DFT results

Compound; Space group; Case; Functional; Remark; Result
Sr3LaC2N4F5; Cm; Va_F migration, ion charge: -1, path: the easiest; r2SCAN on a learned potential's paths; -; activation barrier for hopping 0.74 eV
4H-silicon carbide; -; Cr diffusing interstitially, net charge 0; RPA+ on HSE06's orbitals; "At the highest saddle the closed shell isn't the lowest electronic state; If the spin changes on the way, to 2 unpaired electrons, the barrier in r2SCAN in the smaller cell could be as low as 3.01 eV; If the spin changes on the way, to 4 unpaired electrons, the barrier in r2SCAN could be as low as 2.60 eV; If the spin changes on the way, to 4 unpaired electrons, the barrier in HSE06 could be as low as 2.50 eV; this method missed its lab check"; E_mig (within the (0 0 1) plane) 3.45 eV
orthorhombic disilicon dinitride oxide; -; diffusion of the C_N-Va_N complex, net charge 0; CCSD(T) embedded in RPA+; this method missed its lab check; energy barrier to migration along [0 0 1] 5.77 eV
alpha-zinc pyrovanadate; -; Va_Zn migration, ion charge: 2, path: the easiest; HSE06 on a learned potential's paths; -; activation barrier for hopping 0.90 eV
hexagonal boron nitride; P6_3/mmc; Mg diffusing interstitially, doubly positive; r2SCAN meta-GGA; -; E_mig within the (0 0 1) plane 0.84 eV
LaAlO3; R-3c; C migration by the interstitial mechanism, rhombohedral, charge +4; r2SCAN meta-GGA; -; "E_mig within the (0 0 1) plane 1.92 eV; upper bound on the 3D migration barrier 2.02 eV"
ordered zinc-blende SiGe; F-43m; P diffusing interstitially, singly positive; r2SCAN meta-GGA; -; barrier to long-range migration in three dimensions 0.45 eV
zinc-blende gallium phosphide; -; Pt diffusing interstitially, net charge 0; HSE06 hybrid DFT; -; E_mig for diffusion in three dimensions 0.76 eV
bixbyite yttrium oxide; -; As diffusing interstitially, triply positive; RPA+ on HSE06's orbitals; this method missed its lab check; E_mig for diffusion in three dimensions 2.14 eV
α-quartz germanium dioxide; -; Cl diffusing interstitially, singly positive; CCSD(T) embedded in RPA+; this method missed its lab check; energy barrier to migration along [0 0 1] 0.85 eV
rock-salt magnesium oxide; -; Cu diffusing interstitially, singly positive; r2SCAN meta-GGA; this method missed its lab check; E_mig for diffusion in three dimensions 0.19 eV
zinc-blende aluminum arsenide; -; Si diffusing interstitially, doubly positive; r2SCAN meta-GGA; At the highest saddle the closed shell isn't the lowest electronic state; E_mig for diffusion in three dimensions 1.45 eV